{"formula": "Cu₃YSb₃", "sg": "P4/nmm", "xc": "r2SCAN+rVV10", "formation enthalpy [eV/atom]": -0.17}
{"formula": "SnPd₇Sb₂", "sg": "I4/mmm", "xc": "r2SCAN meta-GGA", "unscreened free-carrier plasma energy ħω_p [eV]": 4.11, "lowest bare plasma energy over all polarisations [eV]": 3.97, "−ε′/ε″ (633 nm)": 0.47, "solar absorptance of an opaque sample [%]": 35, "daylight transmission at 10 nm thickness [%]": 29, "width of the photon-energy range with hyperbolic dispersion [eV]": 0.00}
{"formula": "Rh₂MnAs", "sg": "Immm", "xc": "r2SCAN meta-GGA", "real part of the dielectric function at 633 nm": 6.4, "ε″(633 nm)": 20}
{"formula": "GaCuTeS", "sg": "Cc", "xc": "r2SCAN meta-GGA", "formation enthalpy [eV/atom]": -0.49}